We ran DFT-PBEsol on ZnPbHg6S8 [Pm] and found that its conventional cell volume (16 atoms) is 408.1 Å³.
When Rb2ZnPdF6 [I4/m] is calculated with DFT (r2SCAN), the unit cell volume (20 atoms) is 315.4 Å³.
When titanite-type CaAlSiO4F is calculated with DFT-PBEsol, the cell volume is 345.0 Å³ and the number of atoms in the cell is 32.
When CaPbBi2As2O12 [No. 5] is calculated with DFT (r2SCAN), the unit cell volume is 497.2 Å³ and the number of atoms in the cell is 36.
When Ta2MnB4 [No. 71] is calculated with DFT (r2SCAN), the cell volume (Z = 2) is 139.9 Å³ and the volume per atom is 9.990 Å³.
When BiGa2O2(AsO4) [No. 15] is calculated with DFT (r2SCAN), the unit cell volume (Z = 4) is 559.6 Å³ and the volume per atom is 13.99 Å³.
We ran PET-MAD-S 1.6 (machine-learned potential) on PtCuAl2 [P21] and found that its volume of the unit cell (Z = 2) is 111.2 Å³ and its volume per atom is 13.90 Å³.
We ran r2SCAN0 on LuYO3 [P63/mmc] and found that its unit-cell volume is 145.3 Å³ and its number of atoms in the cell is 10.
We ran DFT (r2SCAN) on KCrZrS4 [Pm] and found that its cell volume is 170.9 Å³ and its number of atoms in the cell is 7.
We ran PET-OMAD-S (machine-learned potential) on FeB2 [No. 62] and found that its conventional cell volume (Z = 4) is 84.37 Å³.
We ran r2SCAN+U on YbPuO4 [No. 166] and found that its unit cell volume (hexagonal axes, 18 atoms) is 222.1 Å³.
When BiTeO4 [No. 9] is calculated with DFT (r2SCAN), the volume of the unit cell is 673.4 Å³ and the number of atoms in the cell is 48.
When ordered CdSnS0.5SeTe0.5 [No. 25] is calculated with r2SCAN+SOC, the unit-cell volume is 206.2 Å³ and the number of atoms in the cell is 8.
When B1 AgCl is calculated with r2SCAN, at 300 K with vibrations, the unit-cell volume (Z = 4) is 175.1 Å³.
We ran PBE+D3(BJ) on AlB3P4 [No. 215] and found that its cell volume is 110.6 Å³, its number of atoms in the cell is 8 and its volume per atom is 13.82 Å³.
When NbPd5Zn [No. 123] is calculated with DFT (r2SCAN), the unit cell volume is 109.5 Å³ and the number of atoms in the cell is 7.
We ran DFT (r2SCAN) on BiGeTe [No. 129] and found that its unit cell volume (6 atoms) is 177.7 Å³ and its volume per atom is 29.62 Å³.
When CaCu2SnGeTe4 [No. 160] is calculated with r2SCAN+rVV10, the cell volume (hexagonal axes, Z = 3) is 706.6 Å³ and the volume per atom is 26.17 Å³.
When Ca3Hg2I6 [R-3m] is calculated with optB86b-vdW, the unit cell volume (hexagonal axes) is 1310 Å³ and the number of formula units Z is 3.
When K2AgBiSb2 [No. 115] is calculated with RPBE, the cell volume V (6 atoms) is 221.0 Å³ and the volume per atom is 36.84 Å³.
We ran DFT (r2SCAN) on Ba3PbN [No. 194] and found that its cell volume (Z = 2) is 353.0 Å³ and its volume per atom is 35.30 Å³.
When PtAu4 [No. 166] is calculated with PET-OMat-S (machine-learned potential), the unit cell volume (hexagonal axes, Z = 3) is 260.8 Å³.
We ran DFT (r2SCAN) on Mn3FePt2 [No. 65] and found that its cell volume is 169.1 Å³, its number of formula units Z is 2 and its volume per atom is 14.09 Å³.
We ran DFT (r2SCAN) on Ti6WAl5 [No. 65] and found that its unit cell volume is 385.7 Å³ and its number of atoms in the cell is 24.